As3MnZr5 (P63/mcm, hexagonal) was studied in DFT (r2SCAN), where its mean atomic volume equals 18 Å3/atom. When AlPO4 (berlinite, P3121) is measured, the density is 2.64 g/cm³ (natural crystal). When AlPO4 (α-quartz type, P3121) is measured, the shear modulus is 33.02 GPa (298 K, Hill average from single-crystal constants, ultrasonic pulse), the Poisson's ratio is 0.09 (298 K, Hill average from single-crystal constants, ultrasonic pulse) and the bulk modulus is 29.3 GPa (298 K, adiabatic, Hill average from single-crystal constants, ultrasonic pulse). AlPO4-31 (R-3) was studied in DFT (r2SCAN), where its shear modulus equals 13.3 GPa, its modulus of elasticity equals 32.1 GPa, its Poisson ratio (ν) equals 0.21, its volumetric mass density equals 1.93 g/cm3, its B equals 18.3 GPa and its elastic anisotropy (universal index) equals 5.8.